Mg2WH8 (I-42m) by r2SCANh => unit cell volume (Z = 2) 188.3 Å³
Nb2MoRu (P4/mmm) by DFT-LDA => unit cell volume 61.85 Å³, number of atoms in the cell 4